DFT results

Compound; Symmetry; Method; μ_Dy (excl. 4f moments) [μB]; μ_Ni (excl. 4f moments) [μB]
DyNi₄Au; #216; r2SCAN; -0.06; 0.42